First-principles data

With rev-vdW-DF2, we obtain for K2Ta3I6Cl3 [C2/m, monoclinic] a cell volume (Z = 4) of 1861 Å³.
With PBEsol, we obtain for PbGeCSi [Pm, monoclinic] a volume of the unit cell (8 atoms) of 170.3 Å³.
With rVV10, we obtain for C4H9Sb7 [P21/m, monoclinic] (remark: doubtful: the cells may differ in a second way, such as a distortion that only some of them made, so their differences needn't come from the stated change) a cell volume V (Z = 2) of 746.4 Å³.
With PBEsol, we obtain for In2AlGaO6 [Cm] a unit-cell volume of 232.7 Å³ and a number of formula units Z of 2.
With PET-MAD-S 1.6 (machine-learned potential), we obtain for Zr2NbMo2C5 [I4/mmm, tetragonal] a cell volume (20 atoms) of 230.9 Å³.
Calculations on BaCa3Ni6Cu2 [R3m] with r2SCAN yield a conventional cell volume (hexagonal axes) of 579.9 Å³ and a number of formula units Z of 3.
Calculations on Pb4MgSeS4 [I4/m] with r2SCAN yield a conventional cell volume of 512.8 Å³ and a number of atoms in the cell of 20.
With r2SCAN+U+rVV10, we obtain for TlFe2AuI8 [C2/m, monoclinic] a cell volume V (Z = 2) of 946.3 Å³.
Calculations on ZrWMoO8 [P3m1, trigonal] with r2SCAN+rVV10 yield a unit cell volume (11 atoms) of 167.2 Å³ and a volume per atom of 15.20 Å³.
Calculations on SrLaCu2As2 [P-3m1, trigonal] with PET-MAD-S 1.6 (machine-learned potential) yield a conventional cell volume of 131.2 Å³, a number of atoms in the cell of 6 and a volume per atom of 21.86 Å³.
Calculations on Fe2CoGe [F-43m, cubic] with PBEsol yield a cell volume of 178.6 Å³, a number of formula units Z of 4 and a volume per atom of 11.16 Å³.
Calculations on Au4B4TeSSe6 [P1, triclinic] with r2SCAN yield a volume of the conventional unit cell of 308.1 Å³ and a number of formula units Z of 1.
With r2SCAN, we obtain for Pt7Ag4 [C2/m] a unit-cell volume of 348.9 Å³ and a number of atoms in the cell of 22.
Calculations on Hg(PF6)I [P1, triclinic] with r2SCAN+rVV10 yield a unit cell volume of 152.4 Å³, a number of atoms in the cell of 9 and a volume per atom of 16.93 Å³.
With MACE-MPA-0 (machine-learned potential), we obtain for Mg2NiO3 [P-3m1, trigonal] a volume of the unit cell (Z = 1) of 58.18 Å³.
Calculations on VNi [Pmm2, orthorhombic] with r2SCAN yield a unit cell volume (6 atoms) of 71.40 Å³.
With MACE-MPA-0 (machine-learned potential), we obtain for Al2Cu [P2/m, monoclinic] a unit cell volume (Z = 2) of 87.04 Å³ and a volume per atom of 14.51 Å³.
With r2SCAN-L, we obtain for Cs2MgZnAg2S4 [C222, orthorhombic] a volume of the unit cell (20 atoms) of 537.3 Å³.
Calculations on BaZn2GaSn [I4mm] with vdW-DF-cx yield a cell volume V (Z = 2) of 232.3 Å³ and a volume per atom of 23.23 Å³.
With rigid-ion Morse (force field), we obtain for GeTiO4 [Cmmm, orthorhombic] a unit cell volume (12 atoms) of 119.1 Å³.
Calculations on Al2Te3 [P3m1] with rev-vdW-DF2 yield a unit cell volume of 149.7 Å³, a number of atoms in the cell of 5 and a volume per atom of 29.95 Å³.
With PBEsol, we obtain for Zr2InSn [P4/mmm, tetragonal] a unit-cell volume (4 atoms) of 85.64 Å³.
Calculations on Cd6B2C3O3 [Pmm2] with PBE yield a unit cell volume of 210.6 Å³ and a number of formula units Z of 1.
With r2SCAN, we obtain for Co6NiRhH2 [Fm-3m, cubic] a cell volume V of 372.4 Å³, a number of formula units Z of 4 and a volume per atom of 9.310 Å³.